Calculated properties

* rhombohedral Hf2LuCaN4 in #166: r2SCAN meta-GGA conventional cell volume (hexagonal axes, Z = 3) 302.6 Å³
* hexagonal Co3Nb2Ge in #194: r2SCAN+rVV10 conventional cell volume (12 atoms) 162.5 Å³
* rhombohedral Hg2Cd2MgTe5 in #160: DFT (PBEsol) unit cell volume (hexagonal axes, 30 atoms) 1024 Å³
* tetragonal SnMgKRbTe4 in #89: HSE06 hybrid DFT unit-cell volume 579.6 Å³, number of atoms in the cell 16
* tetragonal Co2LiF6 in #102: r2SCAN+U cell volume 194.9 Å³, number of formula units Z 2
* orthorhombic Sc2SrSe4 in #62: r2SCAN+rVV10 unit cell volume (28 atoms) 685.2 Å³
* rhombohedral LiAsF6 (lithium hexafluoroarsenate) in #148: SevenNet-l3i5 (machine-learned potential) unit-cell volume (hexagonal axes, 24 atoms) 311.2 Å³
* orthorhombic TiMnTlF7 in #63: PBE+U cell volume V (Z = 4) 586.4 Å³
* orthorhombic Nd2Te3 (neodymium(III) telluride) in #62: DFT-LDA unit cell volume 610.0 Å³, number of atoms in the cell 20, volume per atom 30.50 Å³
* orthorhombic ZnCu2SiTe2Se2 in #42: r2SCAN+rVV10 cell volume (32 atoms) 752.0 Å³
* rhombohedral Al3S2 in #166: MS2 unit cell volume (hexagonal axes, Z = 3) 255.0 Å³, volume per atom 17.00 Å³
* monoclinic NbCa3O4 in #13: r2SCAN meta-GGA unit cell volume 202.4 Å³, number of formula units Z 2